DFT results

r2SCAN+U gives TlAg2UCl8 (P-1) an energy above the ground-state hull of 54 meV atom⁻¹ and a D_calc of 4.20 g/cm^3.

PBEsol predicts that P_Se (next to 6 Pb) in Pb3SnS2Se2 (Pmm2) (on 1 of 8 sublattice sites) has a computed E_gap (HOMO-LUMO) of 0.000 eV.